Q: What does DD-RSH-CAM with spin-orbit coupling give for orthorhombic inverse perovskite Ca$_3$GeO (Pnma)?
A: The computed DD-RSH-CAM minimum direct gap minus fundamental gap is 0.00 eV.

Q: What does DD-RSH-CAM with spin-orbit coupling give for AlGeP (P3m1)?
A: The computed DD-RSH-CAM minimum direct gap minus fundamental gap is 0.58 eV.

Task: estimate the DD-RSH-CAM with spin-orbit coupling result for YScO3 (Pnma).
Answer: computed DD-RSH-CAM minimum direct gap minus fundamental gap 0.07 eV

Q: What does DD-RSH-CAM with spin-orbit coupling give for orthorhombic SrPbGeO$_4$ (P2$_1$2$_1$2$_1$)?
A: The computed DD-RSH-CAM minimum direct gap minus fundamental gap is 0.02 eV.